Calculated properties

* Ag3LaSe3 [R-3], mobile electrons: HSE06 + SOC Seebeck coefficient at 300 K (doping 1e+18 per cm³) -287 μV/K, Seebeck coefficient at 300 K (doping 1e+19 per cm³) -117 μV/K, Seebeck coefficient at 300 K (doping 1e+20 per cm³) -32 μV/K
* Pt7Pd6Y4 [Im-3m]: r2SCAN interband ε2 (0.5 eV) 23, interband ε2 (0.75 eV) 24, interband ε2 (1 eV) 26, interband ε2 (1.25 eV) 27, interband ε2 (1.5 eV) 31, interband ε2 (2 eV) 26
* La2CoMnO6 [C2/m]: r2SCAN+U shifted to the HSE06 gap computed onset above band gap 0.71 eV, onset of direct absorption at 10 per μm 3.05 eV, direct absorption at 589 nm 0.00 per μm, efficiency of an ideal solar cell 0.5 μm thick by direct absorption 3.2 %
* ZrAc2Cs2Se6 [C2/m]: r2SCAN+rVV10 energy above hull 68 meV/atom, cohesive energy 4.77 eV/atom, density 5.16 g/cm³, formation energy with spin-orbit coupling -1.916 eV/atom
* ordered MgSiAs1.5P0.5 [C2]: HSE06 volume 22.7 Å³ per atom
* Be21Fe4B3 [R-3m]: r2SCAN (remark: the magnetic order is undecided) largest atomic moment 2.47 μB, magnetisation 0.16 T, size of the spin polarisation at Fermi level 3 %, lead of parallel spins over the best other order 15 meV per magnetic atom
* InPtMgCa [Amm2]: r2SCAN states at the Fermi level 0.36 per eV per atom
* NiCo2Fe8 [C2/m]: r2SCAN electrons per atom (filled shells, Fe 3d) 6.7, band centre from the Fermi level (filled shells, Fe 3d) -2.75 eV, electrons per atom (filled shells, Co 3d) 7.7, band centre from the Fermi level (filled shells, Co 3d) -2.89 eV, electrons per atom (filled shells, Ni 3d) 8.7, band centre from the Fermi level (filled shells, Ni 3d) -3.08 eV
* ZrS2 [R-3m], 2D sheet, thickness of 2 layers: rVV10 cleavage energy 0.39 J/m²
* SnAu2MgCa [I-4m2]: HISS volume 23.3 Å³ per atom
* SnHgK2Se4 [I-42m]: PBEsol lowest optical phonon at the zone centre (negative if imaginary) 37.11 cm⁻¹, mean electronic relative permittivity 6.853, long-wavelength refractive index (mean over directions) 2.618
* R-3 ZnSnF6(01-12) on P21 HfZrO4(10-2) [ferroelectric hafnia (210)]: r2SCAN+rVV10 work of separation 1.08 J/m², shortest distance across 1.97 Å, interface dipole 1.76 eV
* rhombohedral SnSb2Te4(0001) covered by L12 NbRh3(110): r2SCAN+rVV10 shortest distance across 2.62 Å, interface dipole -0.225 eV
* VCr3Mg2S8 [R-3m]: r2SCAN shear modulus 27.0 GPa, Young's modulus 73.5 GPa, Poisson ratio 0.36, density 3.20 g/cm³, hydrostatic bulk modulus 87.5 GPa, universal anisotropy index 1.6
* AgPd(CO3)2 [P-1]: r2SCAN shifted to the HSE06 gap refractive index at 589 nm (at 9° from c) 3.21, refractive index at 589 nm (at 44° from b) 3.65, refractive index at 589 nm (at 17° from a) 3.99
* BiLaCa2O6 [R-3]: PBEsol energy of formation -2.44 eV per atom
* SrMg3 [Fm-3m]: rSCAN density of states within about 0.2 eV of the Fermi level 0.604 states/eV per atom, mean Fermi velocity 5.758 10⁵ m/s
* GaAl2P3O12 [C2]: r2SCAN elastic constant (C44) 42.6 GPa, elastic constant (C55) 41.2 GPa, elastic constant (C66) 24.9 GPa, elastic constant (C15) -8.9 GPa, elastic constant (C25) 11.9 GPa, elastic constant (C35) -0.6 GPa
* orthorhombic SnCaO3, O_i: r2SCAN with HSE06 band edges zero phonon line (electron capture at charge +1) 3.00 eV, relaxation energy (electron capture at charge +1) 0.94 eV, mean phonon energy (electron capture at charge +1) 65 meV, lower bound on the Huang Rhys factor (electron capture at charge +1) 14.6, emission peak if radiative (electron capture at charge +1) 2.05 eV
* Ru3TaGe2, slab model of the (101) surface, ~11 Å thick, indexed on the ordered crystal's axes, outermost Ru replaced by Pd: optB88-vdW computed band gap 0.00 eV
* Mn2Fr3Cl8 [C2/m]: r2SCAN mean field temperature 75 K, Curie Weiss temperature 75 K
* Sn5Ga2Y4 [P2/m]: r2SCAN resistivity times mean free path along worst axis 44.2 ×10⁻¹⁶ Ω m²
* Al2Pt3Sc3 [P63/mcm]: r2SCAN resistivity times mean free path along worst axis 17.0 ×10⁻¹⁶ Ω m²
* AlGa4Au3La2 [P-4m2]: r2SCAN reflectance (450 nm) 52 %, reflectance (550 nm) 54 %, reflectance (633 nm) 55 %, reflectance (650 nm) 55 %
* Ga2Fe3 [R-3m]: PBEsol resistivity at 300 K 31.0 μΩ cm
* M'-TaLuO4 [P2/c], V_Ta: r2SCAN with HSE06 band edges (remark: further charges may be stable) zero phonon line (hole capture at charge -2) 2.90 eV, relaxation energy (hole capture at charge -2) 1.67 eV, mean phonon energy (hole capture at charge -2) 27 meV, lower bound on the Huang Rhys factor (hole capture at charge -2) 61.4, classical barrier to nonradiative capture (hole capture at charge -2) 0.23 eV, emission peak if radiative (hole capture at charge -2) 1.23 eV
* CuPd12Y3 [P4/mmm]: r2SCAN plasma frequency 3.40 eV, rms Fermi velocity 3.14 ×10⁵ m/s, resistivity times mean free path 17.8 ×10⁻¹⁶ Ω m², lowest plasma frequency 2.50 eV, highest plasma frequency 3.77 eV, resistivity times mean free path along best axis 14.8 ×10⁻¹⁶ Ω m²
* C4HCl2NO2 [P21/c]: r2SCAN+rVV10 electrons per atom (filled shells, C 2p) 2.2, band centre from the valence band top (filled shells, C 2p) -5.75 eV, electrons per atom (filled shells, H 1s) 0.5, band centre from the valence band top (filled shells, H 1s) -8.19 eV, electrons per atom (filled shells, O 2p) 4.6, band centre from the valence band top (filled shells, O 2p) -3.41 eV
* NbK3O4 [I4/mmm]: PBEsol lowest optical phonon at the zone centre (negative if imaginary) -510.6 cm⁻¹
* Zr6N5 [P4/mmm]: r2SCAN with the coupling to phonons Sommerfeld coefficient γ in r2SCAN 38.69 mJ/(mol K²)
* Ca4SeS3 [P4/mmm]: r2SCAN shear modulus 41.2 GPa, Young's modulus 100 GPa, Poisson ratio 0.22, density 2.92 g/cm³, hydrostatic bulk modulus 58.6 GPa, universal anisotropy index 0.25
* LaScO3(100) (orthorhombic perovskite structure) covered by CuAu(101): r2SCAN+rVV10 (remark: this method failed a lab check: a work of adhesion's change between two substrates) work of separation 1.06 J/m², work of adhesion (at most twice the metal's surface energy) 1.06 J/m², contact angle 104 degrees